First-principles data

With r²SCAN, we obtain for CrAu14Al [No. 38] a Fermi-level density of states g(E_F) in the presence of SOC of 0.32 per eV per atom.

With r²SCAN, we obtain for LaIrCN [No. 129] a reflectance at a wavelength of 450 nm of 41 %, a reflectance at a wavelength of 550 nm of 33 %, a reflectance at a wavelength of 633 nm of 28 % and a reflectance at a wavelength of 650 nm of 27 %.

With r2SCAN+rVV10, we obtain for YAuS2 [No. 166] an average volume per atom of 26.3 A^3/atom.

Calculations on NiNb2O6 [C2/m] with vdW-DF (remark: doubtful) yield a harmonic mean of the directional hole effective masses of 1.721 m_e.

Calculations on YZnSn2 [No. 129] with GGA-PBEsol yield a density of states N(E) averaged over approximately E_F ± 0.2 eV of 0.412 states/eV per atom.

With r2SCAN with spin–orbit coupling, we obtain for CaBi2B4O10 [No. 2] a spin-orbit-induced spin splitting in the valence band of 0.00 meV, an α (VB spin splitting) of 0.00 eV Å, a SOC-induced conduction-band spin splitting of 0.00 meV and a spin-splitting parameter α of the conduction band of 0.00 eV Å.

With r²SCAN, we obtain for Sr2AgN [Cmcm] an E_f of -0.53 eV atom⁻¹.

With r²SCAN, we obtain for Nb2Zn3Ga3 [Pmmm] an imaginary part of the interband dielectric function at 3 eV of 16 and an imaginary part of the interband dielectric function at 5 eV of 15.

Calculations on MgAl [No. 63] with r²SCAN yield a C_abs/V of a small sphere in water (400–700 nm) of 5.7 μm²/μm³ and a C_abs/V of a small sphere in water (700–1350 nm) of 1.7 μm²/μm³.

Calculations on P4/nmm BaHfN2(001) on a F-43m ScPdSb(100) substrate with r2SCAN+rVV10 yield an ideal work of separation (W_sep) of 0.80 J m-2, a shortest interatomic distance across the interface of 2.12 Å and an interface dipole potential of -2.02 eV.

With GGA-PBEsol, we obtain for V2Co3Cu [No. 38] an average volume per atom of 11.2 A^3/atom.

With HSE, we obtain for the (11-20) surface of BaNiF6 [R-3m] (ending in 2 F over BaNiF2, from the bulk band edges) a surface electron affinity χ of 6.57 eV.